DFT results

PdTi₂ (space group P4/nmm) by PET-OMAD-S (machine-learned potential) => unit cell volume (Z = 2) 94.72 Å³
Ga₂Sb₂Se₃Te₃ (space group P2/m) by rVV10 => volume of the conventional unit cell 286.0 Å³, number of formula units Z 1, volume per atom 28.60 Å³
TiTaAl (space group P63/mmc) by PET-MAD-S 1.6 (machine-learned potential) => unit cell volume (Z = 2) 99.62 Å³
Sn₂LaCa₃ (space group P3̄m1) by PBE => unit-cell volume (6 atoms) 187.0 Å³, volume per atom 31.16 Å³